Q: What does DFT-r2SCAN give for BaCu2S4Si (I-42m)?
A: The volume is 21 Å³ per atom.